Simulation summary

## ScGa in Cmmm
r²SCAN results
net magnetic moment: 0.00 μB/formula unit

## Ag$_{6}$O in P-3m1, trigonal
r2SCAN+rVV10 results
remark: the magnetic order is undecided
net magnetic moment: 0.38 μB/formula unit

## Pt4Co4Ga in I4/mmm
GGA-PBEsol results
net magnetic moment: 7.85 μB/formula unit

## FeSc$_{2}$AlO$_{6}$ in Pmn2$_{1}$, orthorhombic
r2SCAN+U results
net magnetic moment: 0.00 μB/formula unit

## Li$_{4}$DyAl$_{8}$ in I4/mmm, tetragonal
r²SCAN results
remark: 4f moments left out
net magnetic moment: 0.00 μB/formula unit

## SiS in Cmcm
HSE results
net magnetic moment: 0.00 μB/formula unit

## PbFCl-type HoSF
r²SCAN results
remark: 4f moments left out
net magnetic moment: 0.00 μB/formula unit

## RbBe(BF4)F2 in Pm
r²SCAN results
net magnetic moment: 0.00 μB/formula unit

## Pb$_{2}$FeTeO$_{6}$ in Fm-3m, cubic
GGA-PBEsol results
remark: another spin order may be lower
net magnetic moment: 4.15 μB/formula unit

## Hf$_{5}$GaSn$_{3}$ in P6$_{3}$/mcm, hexagonal
r²SCAN results
net magnetic moment: 0.00 μB/formula unit

## monoclinic Cu$_{2}$GeS$_{3}$ in Cc, monoclinic
HSEsol results
net magnetic moment: 0.00 μB/formula unit

## Sr$_{2}$Zn$_{2}$TiN$_{4}$ in P-1, triclinic
r²SCAN results
net magnetic moment: 0.00 μB/formula unit

## K$_{2}$MnCl$_{4}$Br$_{2}$ in I4/mmm, tetragonal
AM05+U+SOC results
remark: another spin order may be lower
net magnetic moment: 3.02 μB/formula unit

## CuPt$_{3}$CrS$_{5}$ in P1, triclinic
r2SCAN+rVV10 results
remark: the magnetic order is undecided
net magnetic moment: 0.04 μB/formula unit

## CsSn2BrCl4 in I4/mcm
r2SCAN+rVV10 results
net magnetic moment: 0.00 μB/formula unit

## trigonal VWS2Se2 in P3m1
vdW-DF2 results
remark: another spin order may be lower
net magnetic moment: 0.87 μB/formula unit

## BeTiN2 in I-42d
r2SCAN+rVV10 results
net magnetic moment: 0.00 μB/formula unit

## AgCuCo in P3m1, trigonal
LDA (VWN) results
remark: not the ground state
net magnetic moment: 1.56 μB/formula unit

## GdMg in P4/mmm, tetragonal
r²SCAN results
net magnetic moment: 0.00 μB/formula unit

## NaNbS$_{2}$ in P6$_{3}$/mmc, hexagonal
HSE06+D3 results
net magnetic moment: 0.00 μB/formula unit

## CuPtO$_{2}$ in C2/m, monoclinic
r²SCAN results
net magnetic moment: 0.00 μB/formula unit

## AgInSeS in I2$_{1}$2$_{1}$2$_{1}$, orthorhombic
r2SCAN+rVV10 results
net magnetic moment: 0.00 μB/formula unit

## In$_{3}$Hf$_{6}$N$_{4}$ in P-6m2, hexagonal
r²SCAN results
net magnetic moment: 0.00 μB/formula unit

## HfZr2C3 in Immm
r²SCAN results
net magnetic moment: 0.00 μB/formula unit